DFT results

| compound | space group | functional | result |
|---|---|---|---|
| Cu$_2$ZnSnTeSe$_3$ | Cm, monoclinic | r2SCAN+rVV10 | unit cell volume 385.0 Å³; number of atoms in the cell 16 |
| Ba$_2$NbSnO$_6$ | P4/mmm, tetragonal | PET-MAD-S 1.6 (machine-learned potential) | unit cell volume (10 atoms) 140.2 Å³ |
| InGa3P3Sb | Pmm2 | PBE | unit cell volume 193.2 Å³; number of formula units Z 1; volume per atom 24.15 Å³ |
| β-cobalt metal | - | MEAM (force field) | unit cell volume 44.23 Å³; number of atoms in the cell 4 |